Simulation summary

With r2SCAN meta-GGA, we obtain for Au1 Pd1 Pt1 V1 [P4mm] a shear modulus of 58.2 GPa, a Young's modulus of 157 GPa, a Poisson ratio of 0.35, a density of 14.8 g/cm³, a hydrostatic bulk modulus of 178 GPa and a universal anisotropy index of 0.59.

Calculations on Sc8As4S3 [C2/m] with r2SCAN meta-GGA yield a shear modulus of 58.8 GPa, a Young's modulus of 144 GPa, a Poisson ratio of 0.23, a density of 4.15 g/cm³, a hydrostatic bulk modulus of 88.0 GPa and a universal anisotropy index of 0.36.

With r2SCAN meta-GGA, we obtain for IrSn4 [Ccce] a shear modulus of 41.0 GPa, a Young's modulus of 106 GPa, a Poisson ratio of 0.29, a density of 9.56 g/cm³, a hydrostatic bulk modulus of 83.3 GPa and a universal anisotropy index of 0.26.

With r2SCAN+rVV10, we obtain for B4 H16 Zr1 [P-43m] a shear modulus of 5.0 GPa, a Young's modulus of 12.5 GPa, a Poisson ratio of 0.24, a density of 1.30 g/cm³, a hydrostatic bulk modulus of 8.1 GPa and a universal anisotropy index of 0.41. When it is measured, the density is 1.13 g/cm³.

Calculations on Ag4 Au5 [I4/mmm] with r2SCAN meta-GGA yield a shear modulus of 25.5 GPa, a Young's modulus of 71.7 GPa, a Poisson ratio of 0.41, a density of 15 g/cm³, a hydrostatic bulk modulus of 131 GPa and a universal anisotropy index of 1.1.

With r2SCAN meta-GGA, we obtain for Au1 Ca1 Ge2 Pt1 [P4/nmm] a shear modulus of 24.9 GPa, a Young's modulus of 69.3 GPa, a Poisson ratio of 0.39, a density of 9.79 g/cm³, a hydrostatic bulk modulus of 104 GPa and a universal anisotropy index of 0.83.

With r2SCAN+rVV10, we obtain for Heusler Au2ZrIn [Fm-3m] a shear modulus of 29 GPa and a Young's modulus of 82 GPa.

Calculations on spinel CoRh2O4 with r2SCAN meta-GGA yield a shear modulus of 63 GPa and a Young's modulus of 170 GPa.

Calculations on rock-salt KBr [Fm-3m] with r2SCAN+rVV10 yield a shear modulus of 9 GPa and a Young's modulus of 24 GPa. In the lab, it shows a shear modulus of 7.86 GPa (NaCl structure, polycrystal, 298 K, Voigt-Reuss-Hill average of single-crystal constants, from single-crystal elastic constants) and a Young's modulus of 27 GPa.

Calculations on Sn5 Sr1 [Immm] with r2SCAN meta-GGA yield a shear modulus of 20.5 GPa, a Young's modulus of 53.0 GPa, a Poisson ratio of 0.29, a density of 6.37 g/cm³, a hydrostatic bulk modulus of 42.1 GPa and a universal anisotropy index of 0.67.

Calculations on B1 Hf1 Rh3 [Pm-3m] with r2SCAN meta-GGA yield a shear modulus of 111 GPa, a Young's modulus of 289 GPa, a Poisson ratio of 0.30, a density of 12 g/cm³, a hydrostatic bulk modulus of 243 GPa and a universal anisotropy index of 0.22.

Calculations on Cu1 Ni3 [Pmmn] with r2SCAN meta-GGA yield a shear modulus of 80.7 GPa, a Young's modulus of 214 GPa, a Poisson ratio of 0.33, a density of 9.27 g/cm³, a hydrostatic bulk modulus of 205 GPa and a universal anisotropy index of 0.43.

With r2SCAN meta-GGA, we obtain for Cu4 Ga3 Sn1 Y2 [P-4m2] a shear modulus of 42.3 GPa, a Young's modulus of 111 GPa, a Poisson ratio of 0.32, a density of 7.17 g/cm³, a hydrostatic bulk modulus of 100 GPa and a universal anisotropy index of 0.25.

Calculations on hcp Au [P63/mmc] with r2SCAN meta-GGA yield a shear modulus of 23.5 GPa, a Young's modulus of 67.0 GPa, a Poisson ratio of 0.43, a density of 18.6 g/cm³, a hydrostatic bulk modulus of 152 GPa and a universal anisotropy index of 0.53. As measured, Au (Fm-3m) has a Young's modulus of 81 GPa (hard) and a bulk modulus of 166 GPa (approximate). As measured, Au (fcc, Fm-3m) has a shear modulus of 28 GPa (polycrystal), a Poisson's ratio of 0.42 and a density of 19.32 g/cm³ (273 K).

Calculations on Sr2BiVO6 [Cmc21] with r2SCAN meta-GGA yield a shear modulus of 26 GPa and a Young's modulus of 68 GPa.

With r2SCAN meta-GGA, we obtain for Li3 Nd1 Sb2 [P-3m1] a shear modulus of 34.9 GPa, a Young's modulus of 83.2 GPa, a Poisson ratio of 0.19, a density of 5.05 g/cm³, a hydrostatic bulk modulus of 45.0 GPa and a universal anisotropy index of 1.0.

With r2SCAN meta-GGA, we obtain for Al6 Ga2 Ni1 [P-62m] a shear modulus of 59.1 GPa, a Young's modulus of 145 GPa, a Poisson ratio of 0.23, a density of 4.20 g/cm³, a hydrostatic bulk modulus of 87.6 GPa and a universal anisotropy index of 0.23.

With r2SCAN+rVV10, we obtain for Be1 Ge1 Li2 O4 [C2221] a shear modulus of 58 GPa and a Young's modulus of 147 GPa.

With r2SCAN meta-GGA, we obtain for B5 Ir3 W2 [Imm2] a shear modulus of 197 GPa, a Young's modulus of 492 GPa, a Poisson ratio of 0.25, a density of 15.6 g/cm³, a hydrostatic bulk modulus of 322 GPa and a universal anisotropy index of 0.12.

Calculations on Ca1 Pd7 [Fm-3m] with r2SCAN meta-GGA yield a shear modulus of 40.9 GPa, a Young's modulus of 112 GPa, a Poisson ratio of 0.37, a density of 10.3 g/cm³, a hydrostatic bulk modulus of 146 GPa and a universal anisotropy index of 1.3.

Calculations on Ag1 Y1 Zn4 [P6/mmm] with r2SCAN meta-GGA yield a shear modulus of 37.6 GPa, a Young's modulus of 98.1 GPa, a Poisson ratio of 0.31, a density of 7.23 g/cm³, a hydrostatic bulk modulus of 82.4 GPa and a universal anisotropy index of 0.45.

Calculations on Co1 Ir1 [Pnma] with r2SCAN meta-GGA yield a shear modulus of 124 GPa, a Young's modulus of 323 GPa, a Poisson ratio of 0.30, a density of 16.5 g/cm³, a hydrostatic bulk modulus of 266 GPa and a universal anisotropy index of 0.10.

Calculations on Al2 Pd1 Ti1 [P4/mmm] with r2SCAN meta-GGA yield a shear modulus of 71.4 GPa, a Young's modulus of 183 GPa, a Poisson ratio of 0.28, a density of 5.71 g/cm³, a hydrostatic bulk modulus of 142 GPa and a universal anisotropy index of 1.4.

Calculations on Cu1 Si2 Y2 [C2/m] with r2SCAN meta-GGA yield a shear modulus of 67.2 GPa, a Young's modulus of 164 GPa, a Poisson ratio of 0.22, a density of 5.10 g/cm³, a hydrostatic bulk modulus of 97.2 GPa and a universal anisotropy index of 0.19.

Calculations on (NH4)2Cd(NH3)2(C2O4)Cl2 [P-1] with r2SCAN+rVV10 yield a shear modulus of 11 GPa and a Young's modulus of 28 GPa.

With r2SCAN meta-GGA, we obtain for Ge4 La2 Ni3 Ru1 [P-4m2] a shear modulus of 66.5 GPa, a Young's modulus of 170 GPa, a Poisson ratio of 0.28, a density of 8.09 g/cm³, a hydrostatic bulk modulus of 127 GPa and a universal anisotropy index of 0.26.

With r2SCAN meta-GGA, we obtain for Al3 Er3 Ge2 Ni1 [P-62m] a shear modulus of 68.4 GPa, a Young's modulus of 167 GPa, a Poisson ratio of 0.22, a density of 7.78 g/cm³, a hydrostatic bulk modulus of 97.7 GPa and a universal anisotropy index of 0.52.

Calculations on Cl1 Cu1 La1 Nb2 O7 [P4/mmm] with r2SCAN meta-GGA yield a shear modulus of 54.4 GPa, a Young's modulus of 146 GPa, a Poisson ratio of 0.34, a density of 5.07 g/cm³, a hydrostatic bulk modulus of 153 GPa and a universal anisotropy index of 1.2.

With r2SCAN meta-GGA, we obtain for Rh6 Sb1 Te15 [R3] a shear modulus of 48 GPa and a Young's modulus of 116 GPa.

With r2SCAN meta-GGA, we obtain for Fe2 Hf1 Si2 [Pbcm] a shear modulus of 104 GPa, a Young's modulus of 259 GPa, a Poisson ratio of 0.25, a density of 8.75 g/cm³, a hydrostatic bulk modulus of 171 GPa and a universal anisotropy index of 0.44.

Calculations on La1 Rh8 Sr3 [R3m] with r2SCAN meta-GGA yield a shear modulus of 41.7 GPa, a Young's modulus of 113 GPa, a Poisson ratio of 0.35, a density of 8.97 g/cm³, a hydrostatic bulk modulus of 125 GPa and a universal anisotropy index of 0.11.

With r2SCAN+U, we obtain for Mg2 O8 V3 [P63mc] a shear modulus of 69.3 GPa, a Young's modulus of 181 GPa, a Poisson ratio of 0.30, a density of 3.99 g/cm³, a hydrostatic bulk modulus of 148 GPa and a universal anisotropy index of 0.52.